Computed values

## TiS2Cl2 [C2/m]
r2SCAN+rVV10 results
energy above hull: 9 meV/atom
cohesive energy: 4.14 eV/atom
density: 2.86 g/cm³

## double perovskite Ca2MnWO6
r2SCAN+U results
energy above hull: 0.0 meV/atom
density: 5.72 g/cm³

## Ba2SrWO6 [Fm-3m]
DFT (r2SCAN) results
energy above hull: 23 meV/atom
cohesive energy: 6.06 eV/atom
density: 6.68 g/cm³
formation energy with spin-orbit coupling: -2.966 eV/atom

## Sb3SBr7 [Cm]
r2SCAN+rVV10 results
energy above hull: 34 meV/atom
cohesive energy: 2.57 eV/atom
density: 4.42 g/cm³
formation energy with spin-orbit coupling: -0.580 eV/atom

## NpH2Cl8 [C2/m]
r2SCAN+rVV10 results
energy above hull: 22 meV/atom
cohesive energy: 3.08 eV/atom
density: 3.14 g/cm³
formation energy with spin-orbit coupling: -1.269 eV/atom

## K3MgMn2Cl9 [P-3m1]
r2SCAN+U+rVV10 results
energy above hull: 29 meV/atom
density: 2.56 g/cm³

## Ca3MoO6 [P21/c]
DFT (r2SCAN) results
energy above hull: 8 meV/atom
cohesive energy: 5.83 eV/atom
density: 4.06 g/cm³

## Nb3O2Cl5 [Pnnm]
DFT (r2SCAN) results
energy above hull: 0.0 meV/atom
cohesive energy: 5.10 eV/atom
density: 4.06 g/cm³
lab value: density 4.14 g/cm³ (single crystal, 295 K, X-ray density, single-crystal X-ray diffraction)

## Na4PuO4(OH)3·2H2O [P-1]
r2SCAN+U results
energy above hull: 0.0 meV/atom
density: 3.54 g/cm³

## ordered Cd0.5Zn0.5Te [Cm]
r2SCAN+rVV10 results
energy above hull: 19 meV/atom
cohesive energy: 2.51 eV/atom
density: 5.75 g/cm³
formation energy with spin-orbit coupling: -0.498 eV/atom

## YAcW2N6 [C2/c]
DFT (r2SCAN) results
energy above hull: 0.0 meV/atom
cohesive energy: 6.47 eV/atom
density: 8.03 g/cm³
formation energy with spin-orbit coupling: -1.229 eV/atom

## UPu4O10 [I4/m]
r2SCAN+U results
energy above hull: 2 meV/atom
density: 11.47 g/cm³

## NaAgPuCl6 [P-31c]
r2SCAN+U results
energy above hull: 7 meV/atom
density: 4.06 g/cm³

## Th4CmO10 [I4/mmm]
DFT (r2SCAN) results
energy above hull: 12 meV/atom
cohesive energy: 7.68 eV/atom
density: 10.29 g/cm³
net moment: 0.00 μB per formula unit
formation energy with spin-orbit coupling: -3.957 eV/atom

## BaZnMnTe3 [Cmcm]
r2SCAN+rVV10 results
energy above hull: 61 meV/atom
cohesive energy: 3.50 eV/atom
density: 5.92 g/cm³
formation energy with spin-orbit coupling: -1.012 eV/atom

## BaZnSn2Se6 [C2/c]
r2SCAN+rVV10 results
energy above hull: 82 meV/atom
cohesive energy: 3.56 eV/atom
density: 5.14 g/cm³
formation energy with spin-orbit coupling: -0.849 eV/atom

## LiAlSeS [Cc]
DFT (r2SCAN) results
energy above hull: 5 meV/atom
cohesive energy: 4.03 eV/atom
density: 2.81 g/cm³

## Cs2RbAsO4 [Imm2]
DFT (r2SCAN) results
energy above hull: 38 meV/atom
cohesive energy: 3.86 eV/atom
density: 4.37 g/cm³

## Hg2SBrCl [C2/m]
r2SCAN+rVV10 results
energy above hull: 65 meV/atom
cohesive energy: 1.96 eV/atom
density: 6.47 g/cm³
formation energy with spin-orbit coupling: -0.492 eV/atom

## TaMnRuGe [F-43m]
DFT (r2SCAN) results
energy above hull: 96 meV/atom
cohesive energy: 5.62 eV/atom
density: 12.36 g/cm³
formation energy with spin-orbit coupling: -0.278 eV/atom

## freieslebenite AgPbSbS3
DFT (r2SCAN) results
energy above hull: 6 meV/atom
cohesive energy: 3.24 eV/atom
density: 5.96 g/cm³
formation energy with spin-orbit coupling: -0.348 eV/atom
lab value: density 6.22 g/cm³ (freieslebenite, calculated from X-ray cell)

## Rb5N2I4 [P2/m]
r2SCAN+rVV10 results
energy above hull: 24 meV/atom
cohesive energy: 3.06 eV/atom
density: 3.81 g/cm³
formation energy with spin-orbit coupling: -1.277 eV/atom

## Zn3AsBr3 [Pm]
r2SCAN+rVV10 results
energy above hull: 0.0 meV/atom
cohesive energy: 2.52 eV/atom
density: 4.55 g/cm³

## PmGdV2O8 [I-4m2]
DFT (r2SCAN) results
remark: 4f levels left out
energy above hull: 1 meV/atom
density: 5.26 g/cm³
net moment without the 4f moments of Pm: 7 μB per formula unit

## KLiPaTe3 [Cmcm]
r2SCAN+rVV10 results
energy above hull: 0.0 meV/atom
cohesive energy: 4.02 eV/atom
density: 5.50 g/cm³
formation energy with spin-orbit coupling: -1.200 eV/atom

## RbNaUBr6 [P-31c]
r2SCAN+U results
energy above hull: 11 meV/atom
density: 3.82 g/cm³

## SrAl2Cl8 [P2/c]
r2SCAN+rVV10 results
energy above hull: 0.0 meV/atom
cohesive energy: 3.97 eV/atom
density: 2.36 g/cm³

## C10H24BrN2NaO5 [C2]
r2SCAN+rVV10 results
energy above hull: 121 meV/atom
cohesive energy: 4.18 eV/atom
density: 1.64 g/cm³

## Al2SnCl8 [C2/c]
r2SCAN+rVV10 results
energy above hull: 10 meV/atom
cohesive energy: 3.62 eV/atom
density: 2.49 g/cm³
formation energy with spin-orbit coupling: -1.668 eV/atom

## TlBa2Cr2F11 [I4/mmm]
r2SCAN+U results
energy above hull: 10 meV/atom
density: 4.92 g/cm³
formation energy with spin-orbit coupling: -3.380 eV/atom

## AgNiRuF6 [P-31c]
r2SCAN+U results
energy above hull: 56 meV/atom
density: 4.99 g/cm³

## CdVO3 [Pnma]
r2SCAN+U results
energy above hull: 0.0 meV/atom
density: 5.22 g/cm³